DFT results

We ran r2SCAN on ZnRu₂Sc₃ (P4/mmm, No. 123) and found that its energy above hull is 1 meV/atom, its cohesive energy is 4.93 eV/atom, its states at Fermi level is 0.63 per eV per atom, its unenhanced Sommerfeld coefficient is 8.88 mJ/(mol K²) and its density is 6.52 g/cm³.
We ran r2SCAN on Ca2Mg6Ge3 (P-62m) and found that its energy above hull is 119 meV/atom, its cohesive energy is 2.71 eV/atom, its states at Fermi level is 0.28 per eV per atom, its unenhanced Sommerfeld coefficient is 7.2 mJ/(mol K²) and its density is 2.83 g/cm³.